Computed values

compound, space group, theory, number of electrons in occupied 4d states per Rh atom, normalized first moment of the occupied Rh 4d projected density of states about EF [eV], number of electrons in occupied 2p states per B atom, normalized first moment of the occupied B 2p projected density of states about EF [eV]
Rh2B, Pnma, DFT (r2SCAN), 8.1, -3.15, 2.3, -4.62